{"compound": "ScTi5N4", "space_group": "C2/m, No. 12", "system": "(100) face, terminated by Ti over TiN", "method": "r²SCAN", "work function [eV]": 3.39}